Computed values

Compound  Space group  Method  Result
TaCo2Cu intermetallic  I4/mmm, #139  DFT (r2SCAN)  largest on-site spin moment (sphere-integrated) 1.37 μ_B
Nd2Ti2O5S2  I4/mmm  DFT (r2SCAN)  ε(0) 85.9